First-principles data

crystal & method & remark & insulator density [g/cm³] & insulator's optical permittivity \\
\hline
amorphous Ga0.9Si0.1O1.55 on Si & r2SCAN meta-GGA & a learned potential made the glass; this method failed its lab check & 4.501 & 3.117 \\
amorphous Ga0.6Lu0.4O1.5 on 4H-SiC & r2SCAN meta-GGA & a learned potential made the glass & 6.918 & 3.528 \\
SiN$_{0.8}$O$_{0.8}$ on GaP & r2SCAN meta-GGA & a learned potential made the glass; this method failed its lab check & 2.489 & 2.884 \\
Ta$_{0.9}$Be$_{0.1}$O$_{2.35}$ on GaN & r2SCAN meta-GGA & a learned potential made the glass & 6.689 & 3.859 \\
Al$_{2}$Hf$_{2}$O$_{7}$ on GaSb & r2SCAN meta-GGA & a learned potential made the glass; this method failed its lab check & 6.537 & 3.517 \\
amorphous Al0.5Y0.5O1.29N0.14 on GaN & r2SCAN meta-GGA & a learned potential made the glass & 4.05 & 3.42 \\
amorphous AlBO3 on GaN & r2SCAN meta-GGA & a learned potential made the glass & 2.27 & 2.31 \\
Si$_{0.1}$Hf$_{0.9}$O$_{2}$ on single-layer MoSe$_{2}$ & r2SCAN meta-GGA & a learned potential made the glass; this method failed its lab check & 8.129 & 3.819 \\